NiSeS (I4/m) | r2SCAN+rVV10 | magnetic moment 0.00 μB per formula unit
MnNi3Al2 (P4/mmm) | SCAN (remark: other calculations of this phase find no net moment) | magnetic moment 4.64 μB per formula unit
HgOs3O9 (P6/mmm, No. 191) | r²SCAN | magnetic moment 0.00 μB per formula unit
In2SbSe5 (Pm, No. 6) | r2SCAN+rVV10 | magnetic moment 0.00 μB per formula unit
Co5Cu (Cm) | GGA-PBEsol (remark: another spin order may be lower) | magnetic moment 8.14 μB per formula unit
GdBiCr2O8 (Imm2, No. 44) | r2SCAN+U | magnetic moment 5.00 μB per formula unit
LuSF (R-3m, No. 166) | r²SCAN | magnetic moment 0.00 μB per formula unit
orthorhombic RuB2 | r2SCAN+rVV10 | magnetic moment 0.00 μB per formula unit
FeNi3Si4 (R3, No. 146) | r²SCAN | magnetic moment 0.00 μB per formula unit
RbMnAuCl6 (C2, No. 5) | r2SCAN+U+rVV10 | magnetic moment 5.00 μB per formula unit
ZrPdPt (I4mm, No. 107) | r2SCAN+rVV10 | magnetic moment 0.00 μB per formula unit
Mn4GaAlP4 (C2/m, No. 12) | WC (remark: another spin order may be lower) | magnetic moment 1.85 μB per formula unit